Simulation summary

cubic perovskite strontium germanate by Boltzmann equation in the hybrid HSE06 -> ratio of the best direction's lattice thermal conductivity to the worst's at 300 K by the Boltzmann equation in HSE06 1.00, lattice thermal conductivity in its worst direction at 300 K by the Boltzmann equation in HSE06 8.69 W/(m K), mean width of the phonons, as a share of their frequency, in HSE06 at 300 K 3.3 %, mean lattice thermal conductivity at 300 K by the Boltzmann equation in HSE06 8.69 W/(m K)
PtVO$_{4}$ (platinum vanadium oxide) (No. 109) by Boltzmann equation in the hybrid HSE06 (remark: without scattering by spins) -> ratio of the best direction's lattice thermal conductivity to the worst's at 300 K by the Boltzmann equation in HSE06 1.50, lattice thermal conductivity in its worst direction at 300 K by the Boltzmann equation in HSE06 18.72 W/(m K), mean lattice thermal conductivity in HSE06 at 300 K 21.86 W/(m K)
B20 RuGe (P213) by Boltzmann equation in the hybrid HSE06 -> ratio of the best direction's lattice thermal conductivity to the worst's at 300 K by the Boltzmann equation in HSE06 1.00, lattice thermal conductivity in its worst direction at 300 K by the Boltzmann equation in HSE06 11.69 W/(m K), mean width of the phonons, as a share of their frequency, in HSE06 at 300 K 0.5 %, mean lattice thermal conductivity at 300 K by the Boltzmann equation in HSE06 11.69 W/(m K)